{"compound": "CoFeVO4", "space_group": "Cm, no. 8", "method": "r2SCAN", "cell volume [Å³]": 291.8, "number of formula units Z": 4}